Simulation summary

With DFT (r2SCAN), we obtain for Cs3TlHf2O6 [Ama2] a volume of the unit cell of 1015 Å³, a number of formula units Z of 4 and a volume per atom of 21.14 Å³. Calculations on MgZnGeO4 [Cmc21] with MACE-MPA-0+D3(BJ) (machine-learned potential) yield a volume of the unit cell of 270.3 Å³ and a number of atoms in the cell of 28.